First-principles data

[r2SCAN+rVV10] Ba3Tl4Sb4 [Immm]: small-sphere absorption in water over the 400–700 nm range = 13 μm²/μm³, small-sphere absorption in water over the 700–1350 nm range = 5.1 μm²/μm³
[MEAM (force field)] Co4Pd [I4/mmm], -1.5% biaxial strain in the (100) plane: elastic strain energy = 6.540 meV atom⁻¹, half-trace of the in-plane stress tensor (compression negative) = -5.962 GPa
[HSE] LaBi3Se6 [P2_1/m], substitutional tin on the bismuth site, site 2e at 0.6 0.25 0.15: (0/+) CTL above the VBM = 0.59 eV, donor ionization energy (0/+) = 0.98 eV, acceptor ionization energy (-/0) = 0.61 eV, (-/0) CTL below the CBM = 0.96 eV
[r2SCAN+U] FeGaRuO6 [P-31c]: Ru-site Vzz = 6.97 ×10²¹ V/m², η of the EFG at Ru = 0.00, Ru quadrupolar coupling magnitude = 77.5 MHz, highest pure quadrupole resonance frequency of ruthenium = 23.2 MHz, O-site Vzz = -4.04 ×10²¹ V/m², η of the EFG at O = 0.86
[r²SCAN] RbTlPb2Cl6 [R3]: lowest zone-center optical phonon frequency (negative if imaginary) = 38.36 cm-1
[r²SCAN] AgTaTeO6 [P-31c], at 600 K: lattice thermal conductivity (kL) = 1.2 W/m·K, lattice thermal conductivity κ_pure of isotopically pure material = 1.2 W/m·K, lattice thermal conductivity at a crystallite size of 100 nm = 1.2 W/m·K, thermal diffusivity α (lattice only) = 0.44 mm²/s, ρc_v = 2.78 MJ/(m³ K), heat-capacity-weighted relative anharmonic linewidth (% of phonon frequency) = 6.9
[r2SCAN with HSE06 band edges] kyanite (Al2SiO5), aluminum-on-silicon antisite defect, site 2i at 0.31 0.29 0.67 (remark: further charges may be stable): zero-phonon line for electron capture in charge state 0 = 5.72 eV, lattice reorganization energy λ (e⁻ capture, initial q = 0) = 1.51 eV, mean energy of the phonons coupled to electron capture by a center of charge 0 = 78 meV, Huang–Rhys factor S (lower bound, electron capture, q = 0) = 19.5, classical barrier for electron capture by multiphonon emission at a center of charge 0 = 2.92 eV, peak emission energy Eem for electron capture at charge 0 (if radiative) = 4.21 eV
[r²SCAN] Sc2Ir3Si [R-3m], 193Ir nuclear gamma resonance (NGR) spectrum: Ir isomer shift relative to Ir metal = 0.71 mm/s